First-principles data

r²SCAN predicts that Ga1 Pd14 V1 (space group P4/mmm) has an energy above hull of 29 meV/atom, a cohesive energy of 4.26 eV/atom, a states at Fermi level of 1.07 per eV per atom, an unenhanced Sommerfeld coefficient of 40.5 mJ/(mol K²) and a density of 11.34 g/cm³.